formula; method; r2SCAN phonon-limited temperature coefficient of resistivity α at 300 K with any correction for spin-orbit coupling [% per K]
AlB2-type TaB₂; Ziman's formula (on r2SCAN's electron-phonon coupling, with PBEsol's spin-orbit correction); 0.405